Simulation summary

crystal & functional & remark & phonon cutoff frequency [cm⁻¹] \\
\hline
TiSi2-type RuAl2 & r2SCAN & may be too low, without LO-TO splitting & 476 \\